## MgB8O6 [C2/m]
r2SCAN results
magnetic moment: 0.00 μB per formula unit

## ZnAl2Zr6N9 [R3m]
r2SCAN results
magnetic moment: 0.00 μB per formula unit

## Li6O4 [P-3m1]
r2SCANh results
magnetic moment: 0.00 μB per formula unit

## H2I2K [P-4m2]
r2SCAN results
magnetic moment: 0.00 μB per formula unit